Computed values

Task: estimate the MACE-MPA-0 (machine-learned potential) result for Li2SrNb2O7 [No. 139].
Answer: conventional cell volume (24 atoms) 298.7 Å³

Task: estimate the r2SCAN result for C1b MnAuSn.
Answer: conventional cell volume 255.8 Å³ and number of atoms in the cell 12

Q: What does r2SCAN+U+rVV10 give for MnReBr6 [P-31m]?
A: The conventional cell volume is 234.1 Å³, the number of formula units Z is 1 and the volume per atom is 29.26 Å³.

Task: estimate the HSE06 result for manganese diphosphide [No. 191] (remark: not the ground state).
Answer: conventional cell volume 45.38 Å³ and number of formula units Z 1

Task: estimate the r2SCAN result for KBiNb2O6 [Fm-3m].
Answer: conventional cell volume 522.9 Å³ and number of formula units Z 4

Task: estimate the PBE result for NaCl-type scandium monosulfide.
Answer: conventional cell volume (8 atoms) 142.0 Å³ and volume per atom 17.75 Å³

Task: estimate the MACE-MPA-0 (machine-learned potential) result for ZrNb5N6 [No. 12].
Answer: conventional cell volume (24 atoms) 273.1 Å³

Q: What does r2SCAN+rVV10 give for Po5Te4I [I4/mmm]?
A: The conventional cell volume is 702.4 Å³, the number of formula units Z is 2 and the volume per atom is 35.12 Å³.

Task: estimate the BEEF-vdW result for LBO (LiB3O5) [Pna21].
Answer: conventional cell volume (Z = 4) 331.2 Å³

Q: What does PET-MAD-S 1.6 (machine-learned potential) give for VW2SiGe5 [Cm]?
A: The conventional cell volume (18 atoms) is 261.3 Å³.

Q: What does PET-MAD-S 1.6 (machine-learned potential) give for LiRhS2 [No. 166]?
A: The conventional cell volume (hexagonal axes) is 190.4 Å³, the number of atoms in the cell is 12 and the volume per atom is 15.87 Å³.

Task: estimate the r2SCAN result for Ca2OsH6 [Fm-3m].
Answer: conventional cell volume (36 atoms) 376.6 Å³

Task: estimate the SevenNet-l3i5 (machine-learned potential) result for HfVO4 [No. 65].
Answer: conventional cell volume (12 atoms) 137.8 Å³

Task: estimate the PBEsol result for SnSb2 [P-3m1].
Answer: conventional cell volume 84.99 Å³ and number of formula units Z 1

Task: estimate the PBEsol result for Ti2WAl5 [No. 25].
Answer: conventional cell volume (Z = 1) 123.1 Å³

Q: What does r2SCAN give for ScNiC2 [No. 129]?
A: The conventional cell volume (8 atoms) is 81.27 Å³ and the volume per atom is 10.16 Å³.

Q: What does r2SCAN give for Na8TiO6 [I-4]?
A: The conventional cell volume is 420.3 Å³, the number of formula units Z is 2 and the volume per atom is 14.01 Å³.

Task: estimate the r2SCAN result for CoPtSn8 [No. 21].
Answer: conventional cell volume 458.6 Å³ and number of formula units Z 2

Q: What does r2SCAN+rVV10 give for K2NpBr4Cl2 [No. 12]?
A: The conventional cell volume is 584.6 Å³, the number of atoms in the cell is 18 and the volume per atom is 32.48 Å³.

Task: estimate the r2SCAN+rVV10 result for BaSiN2 [No. 64].
Answer: conventional cell volume 481.9 Å³ and number of atoms in the cell 32

Task: estimate the MACE-MPA-0 (machine-learned potential) result for La2ZnSi [No. 26].
Answer: conventional cell volume 212.8 Å³ and number of atoms in the cell 8

Q: What does r2SCAN+rVV10 give for C10H21ClCuN3Si [P-1]?
A: The conventional cell volume is 647.5 Å³, the number of formula units Z is 2 and the volume per atom is 8.750 Å³.

Task: estimate the r2SCAN result for Sc3TiN4 [No. 13].
Answer: conventional cell volume 173.9 Å³, number of atoms in the cell 16 and volume per atom 10.87 Å³

Task: estimate the LDA result for NbN [I41md].
Answer: conventional cell volume 83.11 Å³, number of atoms in the cell 8 and volume per atom 10.39 Å³